r²SCAN run on YCuBN (space group P4/nmm, No. 129) finished: energy above hull = 68 meV/atom, cohesive energy = 5.77 eV/atom, states at Fermi level = 0.29 per eV per atom, unenhanced Sommerfeld coefficient = 2.72 mJ/(mol K²), density = 6.25 g/cm³
r²SCAN run on CaPtSn4 (space group P2_1/m, No. 11) finished: energy above hull = 106 meV/atom, cohesive energy = 3.88 eV/atom, states at Fermi level = 0.37 per eV per atom, unenhanced Sommerfeld coefficient = 5.28 mJ/(mol K²), density = 7.90 g/cm³, formation energy with spin-orbit coupling = -0.404 eV/atom